Simulation summary

Calculations on Pd₉WMgLi (I4/mmm, no. 139) with DFT (r2SCAN) yield a density of states within about 0.4 eV of the Fermi level of 0.713 states/eV per atom and an energy of mixing from Mg2WPd9 and Li2WPd9 in the P4/mmm structure of 3.879 meV/atom. Calculations on an Au-on-Fe substitution (AuFe) in thiospinel FeLu₂S₄ (1/4 substitution) with WC yield a density of states within about 0.4 eV of the Fermi level of 0.366 states/eV per atom, a spin polarisation near the Fermi level of -88.44 %, a net spin moment of the cell of 12.99 μB and a largest spin moment on one atom of 3.421 μB. With DFT-PBEsol, we obtain for NbTe (P6̄m2, no. 187) a density of states within about 0.4 eV of the Fermi level of 0.681 states/eV per atom. With HSE12, we obtain for Sn₃AuPd₅ (P6₃/mcm, no. 193) (external pressure of 7.5 GPa) a density of states within about 0.4 eV of the Fermi level of 0.218 states/eV per atom.